First-principles data

Within DFT (r2SCAN), Ru2 Ta2 Y1 (No. 139) is found to have a formation energy of -0.32 eV per atom.

F6 Mg1 Na2 Pb1 (No. 146) was studied in DFT (r2SCAN), where its formation energy equals -3.06 eV per atom.

Ge1 Se4 Sr2 (No. 11) was studied in vdW-DF2, where its formation energy equals -1.33 eV per atom.

Within DFT (r2SCAN), Al2 Ca1 Pt7 Sr2 (No. 166) is found to have a formation energy of -1.04 eV per atom.

Na2Hg2Se3 (C2/c) was studied in DFT (r2SCAN), where its formation energy equals -0.70 eV per atom.

Ir1 Mg2 Pd1 (No. 225) was studied in hybrid DFT (HSE06) (remark: doubtful: it includes the strain energy of another functional's geometry), where its formation energy equals -0.61 eV per atom.

Ca3MgC8 (Immm) was studied in PET-OMAD-S (machine-learned potential), where its formation energy equals 0.24 eV per atom.

Pd2 Pt1 Sn4 (No. 12) was studied in optPBE-vdW, where its formation energy equals -0.41 eV per atom.

Ce8 Cr1 S17 (No. 12) was studied in DFT (r2SCAN), where its formation energy equals -1.99 eV per atom.

Hf3 Ir1 Ni2 (No. 65) was studied in DFT (r2SCAN), where its formation energy equals -0.61 eV per atom.

Within DFT (r2SCAN), Ca3Ga2Sn4 (C2/m) is found to have a formation energy of -0.48 eV per atom.

H1 I1 Te1 Ti1 (No. 160) was studied in PET-OMat-S+D3(BJ) (machine-learned potential), where its formation energy equals -0.73 eV per atom.